According to optB88-vdW, molybdenum (Mo) (space group P6_3/mmc) has a unit-cell volume (2 atoms) of 32.23 Å³. According to DFT (r2SCAN), FeAuZn (space group P4/nmm) has a unit-cell volume of 86.50 Å³, a number of atoms in the cell of 6 and a volume per atom of 14.42 Å³. According to r²SCAN+rVV10, Ge2OF2 (space group C2/m) has a unit-cell volume of 315.8 Å³ and a number of formula units Z of 4. At the DFT (PBEsol) level, AgMgBO3 (space group P63/mmc) shows a unit-cell volume (12 atoms) of 125.5 Å³.